Calculated properties

Crystal	Symmetry	Case	Method	Remark	Result
cubic Fe₂In₂O₇	Fd-3m, cubic	-	r²SCAN+U	-	magnetisation 0.78 T; spin polarisation at Fermi level 100 %
monoclinic Y₆AuTe₃S₂	C2/m, monoclinic	-	r²SCAN+rVV10	-	states at the Fermi level 0.39 per eV per atom
SrNi2Ti2O7	Fmm2	-	r²SCAN+U	-	largest spin moment within a sphere 1.65 μB; best other order less best altermagnet -65 meV per magnetic atom
trigonal Er₆Cu₆BeSi₅	P31m, trigonal	-	r2SCAN	-	mean energy of a set of vacancies 2.06 eV
monoclinic CsRbBeF₄	P2₁/m, monoclinic	-	r²SCAN + SOC	-	r2SCAN gap with the coupling 7.45 eV
Sr2AgAu4Zn3	P-4m2	-	r2SCAN	-	field gradient Vzz (Sr) 0.95 ×10²¹ V/m²; field gradient's asymmetry (Sr) 0.69; quadrupole coupling size (Sr) 7.02 MHz; highest NQR line (Sr) 1.12 MHz; field gradient Vzz (Ag) 3.40 ×10²¹ V/m²; field gradient's asymmetry (Ag) 0.00
SrCaMnWO6	F-43m	-	r²SCAN+U	-	nearest neighbours (W–O) 1.91 Å; nearest neighbours (Mn–O) 2.09 Å; nearest neighbours (Ca–O) 2.83 Å; nearest neighbours (Sr–O) 2.83 Å
Cu2MgSnTe4	I-4	F on Te's site	r²SCAN+rVV10 with HSE06 band edges	further charges may be stable	zero phonon line (electron capture at charge +1) 0.36 eV; relaxation energy (electron capture at charge +1) 0.40 eV; mean phonon energy (electron capture at charge +1) 17 meV; lower bound on the Huang Rhys factor (electron capture at charge +1) 23.8; classical barrier to nonradiative capture (electron capture at charge +1) 0.00 eV
tetragonal LaTiO	P4/nmm, tetragonal	-	PBEsol	-	formation energy -1.87 eV/atom
tetragonal Hf₃TiRh₂	P4mm, tetragonal	-	r2SCAN	-	resistivity times mean free path along worst axis 18.9 ×10⁻¹⁶ Ω m²
CrP4	C2/c	-	r2SCAN	-	states at the Fermi level per eV per atom of its element (Cr 3d) 0.56; states at the Fermi level per eV per atom of its element (P 3p) 0.073
trigonal CaYNi₂As₂	P-3m1, trigonal	zirconium replacing calcium, 1 out of 4	r²SCAN+SOC	-	substitution energy 0.32 eV
LuNi4Ga	F-43m	-	optB88-vdW	-	volume 13.4 Å³/atom
K3Cr4O12(PO4)	Cc	-	r2SCAN	-	electron density of states mass 13 m_e; effective density of conduction states at 300 K 1.2e+21 per cm³; distance to the next conduction band 0.00 eV; hole density of states mass 29 m_e; effective density of valence states at 300 K 3.9e+21 per cm³; distance to the next valence band 0.00 eV
orthorhombic Mg₂CdZn₂Se₅	Imm2, orthorhombic	temperature: 300 K	r²SCAN+rVV10	-	lattice thermal conductivity (a) 8.0 W/(m K); lattice thermal conductivity (b) 5.0 W/(m K); lattice thermal conductivity (c) 6.6 W/(m K)
tetragonal La₂ScIr₄Sb₃	P-4m2, tetragonal	-	r2SCAN	-	unscreened plasma energy of free electrons 2.32 eV; lowest plasmon 14.49 eV; sunlight absorbed by an opaque piece 54 %; daylight through a 10 nm film 28 %; width of hyperbolic range 0.00 eV; mean interband ε2 from 800 to 2500 nm 22